Computed values

Fe5Si3 (Pbam); r2SCAN meta-GGA; largest spin moment within a sphere: 2.48 μB; best other order less best altermagnet: -61 meV per magnetic atom [measured: Fe5Si3 (Mn5Si3 type, P63/mcm): ordered moment 1.05 μB (for Fe, one of two inequivalent Fe sites)]
CoPdTeO₆ (P3̄1c, trigonal); r²SCAN+U; largest spin moment within a sphere: 2.66 μB; mean spin splitting in the top 1 eV of filled states: 0.021 eV; mean spin splitting in the bottom 1 eV of empty states: 0.017 eV; best other order less best altermagnet: 0.6 meV per magnetic atom
Mn₃In₂F₈ (C2/m, monoclinic); r²SCAN+U+rVV10; largest spin moment within a sphere: 4.25 μB
Ag₂MgCoF₆ (P2₁/c, monoclinic); r²SCAN+U; largest spin moment within a sphere: 2.65 μB; mean spin splitting in the top 1 eV of filled states: 0.008 eV; mean spin splitting in the bottom 1 eV of empty states: 0.002 eV; best other order less best altermagnet: -0.1 meV per magnetic atom